Simulation summary

RuNi3Ca2P4 in P-4m2 by r2SCAN => energy above hull 73 meV/atom, cohesive energy 4.68 eV/atom, states at Fermi level 0.59 per eV per atom, unenhanced Sommerfeld coefficient 13.8 mJ/(mol K²), density 5.46 g/cm³